First-principles data

At the BEEF-vdW level, Al3Ga (C2/m) shows a volume of the conventional unit cell of 134.2 Å³ and a number of formula units Z of 2.

At the PET-OMat-S (machine-learned potential) level, SnBa (Cmcm) shows a unit cell volume (8 atoms) of 326.4 Å³.

At the MS1 level, InNiAu2 (I4/mmm) shows a cell volume V of 128.4 Å³ and a number of atoms in the cell of 8.

According to PBEsol, YCa3 (Pm-3m) has a unit cell volume (Z = 1) of 151.1 Å³ and a volume per atom of 37.78 Å³.